monoclinic FeZrSbO6 in P2_1/c, #14 | derived from Berry phases for the Born charges (r²SCAN) | max. principal BEC of Zr 6.22 e